Calculated properties

r2SCAN+rVV10 run on CuPt7Sn8Te8 in P1 finished: unit cell volume (Z = 1) = 553.7 Å³